Calculated properties

[r2SCAN] IrLu2Ba3O9 in P-3m1, #164: nearest neighbours (Ir–O) = 1.94 Å, nearest neighbours (Lu–O) = 2.11 Å, nearest neighbours (Ba–O) = 2.90 Å
[r2SCAN] PdNi8S8 in Fm-3m, #225: nearest neighbours (Ni–S) = 2.14 Å, nearest neighbours (Pd–S) = 2.54 Å
[r2SCAN] Sn2InAg3 in Cmcm, #63: nearest neighbours (Ag–Ag) = 2.82 Å, nearest neighbours (Ag–In) = 2.85 Å, nearest neighbours (Ag–Sn) = 2.88 Å
[r2SCAN+rVV10] SrCuTaS4 in P21/m: nearest neighbours (Ta–S) = 2.27 Å, nearest neighbours (Cu–S) = 2.30 Å, nearest neighbours (Sr–S) = 2.95 Å
[r2SCAN] InAu3Ag2 in Pmmn, #59: nearest neighbours (Au–In) = 2.88 Å, nearest neighbours (Ag–Au) = 2.89 Å
[r2SCAN+rVV10] Y4SiSbTe2 in P2/m, #10: nearest neighbours (Y–Si) = 2.87 Å, nearest neighbours (Y–Sb) = 3.01 Å, nearest neighbours (Y–Te) = 3.09 Å
[r2SCAN+U] MoPuF6 in C2/m, #12: nearest neighbours (Mo–F) = 2.03 Å, nearest neighbours (Pu–F) = 2.37 Å
[r2SCAN] Ga2AuMgSr in Imm2, #44: nearest neighbours (Au–Ga) = 2.59 Å, nearest neighbours (Ga–Ga) = 2.65 Å, nearest neighbours (Mg–Au) = 2.67 Å, nearest neighbours (Sr–Au) = 3.36 Å